Computed values

Q: What does PBE give for Al [Fm-3m] (at 10 GPa)?
A: The mean linear thermal expansion coefficient at 300 K is 12.14 10⁻⁶/K, the mean Grüneisen parameter at 300 K is 1.785, the heat capacity at constant pressure at 300 K is 22.61 J/(mol K) and the entropy at 298.15 K is 23.06 J/(mol K).
In experiments on Al (Fm-3m) at ambient pressure, the linear thermal expansion coefficient is 23 10⁻⁶/K (sheet) and the standard entropy is 28.33 J/(mol K) (298.15 K). In experiments on Al (face-centered cubic, Fm-3m) at ambient pressure, the heat capacity is 5.82 cal/(mol K). In experiments on Al (fcc, Fm-3m) at ambient pressure, the Grüneisen parameter is 2.17.